Q: What does PBEsol+D3(BJ)-ATM give for MgPd<sub>2</sub>Sn (space group Fm-3m)?
A: The formation energy is -0.8 eV/atom.

Task: estimate the r2SCAN+D4 result for pyrite-type RuSe<sub>2</sub>.
Answer: formation energy -0.6 eV/atom
In experiments on it, the formation enthalpy is -175.3 kJ/mol (298 K).

Task: estimate the r2SCAN+U result for K<sub>2</sub>Np<sub>3</sub>O<sub>8</sub>(SeO<sub>3</sub>)<sub>2</sub> (space group P-1).
Answer: formation energy -2.3 eV/atom

Task: estimate the r2SCAN+rVV10 result for CsTl<sub>2</sub>Br<sub>8</sub> (space group C2/m).
Answer: formation energy -0.7 eV/atom

Q: What does HSE06+D3(BJ) give for C<sub>12</sub>H<sub>16</sub>Cl<sub>2</sub>CuN<sub>4</sub>O<sub>2</sub> (space group P-1)?
A: The formation energy is -0.2 eV/atom.

Q: What does r2SCAN+rVV10 give for LaRhCuZn (space group Pmma)?
A: The formation energy is -0.4 eV/atom.

Q: What does LDA give for CaLu<sub>2</sub>SbN (space group P4/mmm) (remark: doubtful: it includes the strain energy of another functional's geometry)?
A: The formation energy is -1.2 eV/atom.

Task: estimate the HSE06 result for Ge<sub>2</sub>H<sub>12</sub>Ga<sub>2</sub>N<sub>2</sub> (space group P2<sub>1</sub>/c) (remark: doubtful: it includes the strain energy of another functional's geometry).
Answer: formation energy -0.1 eV/atom

Task: estimate the r²SCAN result for a randomly mixed alloy of ZnGaRhO<sub>4</sub> (space group Fd-3m).
Answer: formation energy -1.6 eV/atom

Q: What does r²SCAN give for La<sub>6</sub>Mg<sub>22</sub>Al (space group Fm-3m)?
A: The formation energy is -0.1 eV/atom.

Task: estimate the r2SCAN+rVV10 result for C<sub>5</sub>H<sub>3</sub>Br<sub>2</sub>Cl<sub>2</sub>HgN (space group P2<sub>1</sub>/c).
Answer: formation energy -0.2 eV/atom

Q: What does HSE06 give for CuHg<sub>2</sub>AlTe<sub>4</sub> (space group I-42m)?
A: The formation energy is -0.4 eV/atom.

Q: What does r²SCAN give for Zr3AuN (space group Cmcm)?
A: The formation energy is -1.2 eV/atom.

Q: What does r2SCAN+rVV10 give for GeTeS (space group I2<sub>1</sub>2<sub>1</sub>2<sub>1</sub>)?
A: The formation energy is -0.2 eV/atom.

Task: estimate the r²SCAN result for ScHf<sub>2</sub>TaC<sub>4</sub> (space group P2/m).
Answer: formation energy -0.9 eV/atom

Task: estimate the LAK result for NaTl<sub>3</sub>Br<sub>4</sub> (space group Cmmm).
Answer: formation energy -1.4 eV/atom